First-principles data

CaZnSb2 [I4/mmm] by r²SCAN+rVV10 -> hull distance 22 meV atom⁻¹, E_coh 2.98 eV atom⁻¹, D(EF) 0.13 per eV per atom, bare Sommerfeld coefficient 1.28 mJ/(mol K²), D_calc 5.72 g/cm³, formation energy per atom including spin-orbit coupling -0.611 eV atom⁻¹
MnFe2Pd5 [Pbam] by r2SCAN meta-GGA -> hull distance 37 meV atom⁻¹, E_coh 4.36 eV atom⁻¹, D(EF) 0.40 per eV per atom, bare Sommerfeld coefficient 7.44 mJ/(mol K²), D_calc 10.06 g/cm³